PET-OMat-S (machine-learned potential) gives a MnFeGa(110) slab [I4mm] (d_slab = 7.3 Å) a surface energy per unit area of 1.80 J/m².
DFT-r2SCAN predicts that a CuAu-type NiPt(001) slab (a half layer of Ni termination above Pt) has a surface energy per unit area of 2.37 J/m².